Simulation summary

r2SCAN meta-GGA run on Y3NiHg2In3 (P-62m) finished: volume-normalized absorption cross section of a small nanosphere in water (400–700 nm) = 15 μm²/μm³, volume-normalized absorption cross section of a small nanosphere in water (700–1350 nm) = 4.8 μm²/μm³
r2SCAN and r2SCAN+rVV10 run on GaAlSeS (P3m1) finished: ε∞ = 5.89, lattice contribution to the permittivity ε_latt = 2.06, refractive index = 2.43, n_max − n_min = 0.334, electronic zero-frequency reflectivity R(0) = 0.173, electronic polarizability αe = 13.7 Å³ per formula unit
r2SCAN meta-GGA run on AlSiP (R3m) finished: bulk modulus B = 91 GPa
r2SCAN+rVV10 shifted to the HSE06 gap run on Al2S2IBr (Cm) finished: energy at which direct absorption first reaches 1 per micrometre = 4.33 eV, theoretical absorption onset energy minus bandgap = 1.58 eV, energy at which direct absorption first reaches 10 per micrometre = 5.37 eV, direct contribution to the absorption coefficient at 589 nm = 0.00 per μm, ideal solar cell efficiency for a 0.5 μm thick absorber with direct absorption only = 0.7 %
r2SCAN shifted to the HSE06 gap run on YbBi2O4I (P4/mmm) finished: theoretical absorption onset energy minus bandgap = 1.05 eV, energy at which direct absorption first reaches 10 per micrometre = 3.80 eV, direct contribution to the absorption coefficient at 589 nm = 0.00 per μm, ideal solar cell efficiency for a 0.5 μm thick absorber with direct absorption only = 8.9 %
HSE06 hybrid DFT run on Ca(V0.875Al0.125)2O4 (P21/c), random mixed crystal finished: theoretical band gap Eg = 2.64 eV
r2SCAN meta-GGA run on Rh4Sn3P (Pm) finished: ε2 at 0.5 eV excluding the intraband (Drude) term = 25, ε2 at 0.75 eV excluding the intraband (Drude) term = 16, ε2 at 1 eV excluding the intraband (Drude) term = 21, ε2 at 1.25 eV excluding the intraband (Drude) term = 24, ε2 at 1.5 eV excluding the intraband (Drude) term = 19, ε2 at 2 eV excluding the intraband (Drude) term = 20
HSE06 hybrid DFT run on CsLu2Cu3Se5 (Cmcm) finished: theoretical Eg (direct) = 2.29 eV, theoretical energy gap including spin-orbit interaction = 2.11 eV